## MoO2(TeO3) in Cc
r²SCAN shifted to the HSE06 gap results
photon energy at which the direct absorption coefficient reaches 1 μm⁻¹: 3.39 eV
calculated onset energy in excess of the band gap Eg: 0.16 eV
photon energy at which the direct absorption coefficient reaches 10 μm⁻¹: 3.58 eV
absorption coefficient at 589 nm from direct transitions: 0.00 per μm
theoretical maximum power conversion efficiency of a 0.5 μm thick solar cell from direct absorption: 1.8 %

## WO₂(TeO₃) in No. 9
r²SCAN shifted to the HSE06 gap results
photon energy at which the direct absorption coefficient reaches 1 μm⁻¹: 3.75 eV
calculated onset energy in excess of the band gap Eg: 0.15 eV
photon energy at which the direct absorption coefficient reaches 10 μm⁻¹: 4.45 eV
absorption coefficient at 589 nm from direct transitions: 0.00 per μm
theoretical maximum power conversion efficiency of a 0.5 μm thick solar cell from direct absorption: 0.4 %

## monoclinic WO3 in P21/c
r²SCAN shifted to the HSE06 gap results
photon energy at which the direct absorption coefficient reaches 1 μm⁻¹: 3.54 eV
calculated onset energy in excess of the band gap Eg: 0.61 eV
photon energy at which the direct absorption coefficient reaches 10 μm⁻¹: 3.84 eV
absorption coefficient at 589 nm from direct transitions: 0.00 per μm
theoretical maximum power conversion efficiency of a 0.5 μm thick solar cell from direct absorption: 1.9 %

## CsRb2HTe in P4/mmm
r²SCAN+rVV10 shifted to the HSE06 gap results
photon energy at which the direct absorption coefficient reaches 1 μm⁻¹: 3.28 eV
calculated onset energy in excess of the band gap Eg: 0.19 eV
photon energy at which the direct absorption coefficient reaches 10 μm⁻¹: 3.57 eV
absorption coefficient at 589 nm from direct transitions: 0.00 per μm
theoretical maximum power conversion efficiency of a 0.5 μm thick solar cell from direct absorption: 2.2 %